Compound; Symmetry; Functional; Result
Cs2NaFeF6; Fm-3m; SevenNet-l3i5 (machine-learned potential); "unit cell volume (Z = 4) 694.5 Å³; volume per atom 17.36 Å³"
Nb2Ti4Mo3; P-3m1; SevenNet-l3i5 (machine-learned potential); "unit cell volume 147.8 Å³; number of atoms in the cell 9"
cubic KZnF3; -; WC; unit cell volume (5 atoms) 67.03 Å³
ZrNbN2; Fd-3m; DFT-r2SCAN; "unit cell volume (Z = 16) 727.2 Å³; volume per atom 11.36 Å³"
HoWB4; Pbam; DFT-r2SCAN; "unit cell volume 251.8 Å³; number of formula units Z 4; volume per atom 10.49 Å³"
TaMoCo6; P-6m2; MACE-MPA-0 (machine-learned potential); "unit cell volume 95.01 Å³; number of formula units Z 1"
KRhS2; P-3m1; DFT-PBEsol; "unit cell volume 78.92 Å³; number of formula units Z 1"
ScInAl2N4; P-42m; DFT-PBEsol; "unit cell volume 99.98 Å³; number of formula units Z 1"
InGa4As4P; I-4; DFT-PBEsol; "unit cell volume 462.0 Å³; number of formula units Z 2"
ScRhSe; F-43m; r2SCAN+rVV10; "unit cell volume 219.1 Å³; number of atoms in the cell 12; volume per atom 18.26 Å³"
Ti2Ta2Si3Ge; Pmm2; DFT-PBEsol; unit cell volume (8 atoms) 122.4 Å³
Cs3CdH5; I4/mcm; DFT-r2SCAN; "unit cell volume 890.6 Å³; number of atoms in the cell 36"
SrMgF4; P4/mmm; WC; "unit cell volume 77.80 Å³; number of atoms in the cell 6; volume per atom 12.97 Å³"
HfTiTe4; C2/m; rev-vdW-DF2; "unit cell volume 338.5 Å³; number of formula units Z 2"
FeNbO4; Pbcn; r2SCAN+U; "unit cell volume (Z = 4) 265.7 Å³; volume per atom 11.07 Å³"
Sn3SiC2; P3m1; rev-vdW-DF2; "unit cell volume 114.4 Å³; number of formula units Z 1; volume per atom 19.06 Å³"
Cu3Ga2Sn; Amm2; DFT-r2SCAN; unit cell volume (12 atoms) 185.6 Å³
Na5Ir3O12; P-6; DFT-r2SCAN; "unit cell volume (20 atoms) 265.6 Å³; volume per atom 13.28 Å³"
InGaO3; C2/m; SevenNet-0 (machine-learned potential); unit cell volume (20 atoms) 242.0 Å³
HfNbCN; I41md; DFT-HSE06; unit cell volume (Z = 4) 182.5 Å³
SrNi3B; Imma; HISS; "unit cell volume 291.2 Å³; number of atoms in the cell 20"
V2P; P-62m; DFT-r2SCAN; unit cell volume (Z = 3) 112.1 Å³
CaSO4; Pmn21; DFT-PBEsol; "unit cell volume 152.7 Å³; number of atoms in the cell 12; volume per atom 12.73 Å³"
Zn2LaAs2; P-3m1; DFT-HSE06; unit cell volume (5 atoms) 110.8 Å³